PET-OMat-S (machine-learned potential) predicts that ordered Ba$_{0.5}$Sr$_{0.5}$F$_{2}$ (No. 31) has a unit cell volume of 207.8 Å³ and a number of atoms in the cell of 12. rev-vdW-DF2 gives C4 F2 In1 Se2 (No. 2) a conventional cell volume (Z = 2) of 295.9 Å³. r2SCAN+D3(BJ) predicts that Mg3 Se4 Sn1 (No. 121) has a unit cell volume (Z = 2) of 457.3 Å³. r2SCAN meta-GGA predicts that Ca3 Mn2 N4 (No. 12) has a unit cell volume of 254.5 Å³ and a number of formula units Z of 2. r2SCAN meta-GGA predicts that Ba2 Ge1 Te4 (No. 11) has a unit cell volume (Z = 2) of 544.8 Å³. revTPSS predicts that O3 Pb4 S1 (No. 215) has a unit cell volume of 195.8 Å³ and a number of formula units Z of 1. r2SCAN meta-GGA gives Ba1 Ca1 N8 Nb4 (No. 162) a volume of the conventional unit cell of 225.1 Å³ and a number of atoms in the cell of 14. r2SCAN meta-GGA predicts that Pb5 Si3 (No. 8) has a conventional cell volume of 523.6 Å³ and a number of atoms in the cell of 16. r2SCAN+rVV10 predicts that Nb2 O6 Sc1 (No. 14) has a cell volume V of 212.4 Å³ and a number of atoms in the cell of 18. r2SCAN meta-GGA predicts that Cr1 N4 Ti3 (No. 221) has a volume of the conventional unit cell (8 atoms) of 74.72 Å³. r2SCAN meta-GGA predicts that Mg4Pd2GaAl (P-6) has a volume of the unit cell (24 atoms) of 429.4 Å³. r2SCAN-L gives Cu2ZnCdV2O8 (C2/m) a unit cell volume of 332.2 Å³ and a number of atoms in the cell of 28.